{"compound": "La3SnGe", "space_group": "Fmmm", "method": "DFT-r2SCAN", "volume per atom [Å³ per atom]": 30.2}
{"compound": "SrTa2Nb2O6", "space_group": "P4/mmm", "method": "DFT-r2SCAN", "volume per atom [Å³ per atom]": 12.7}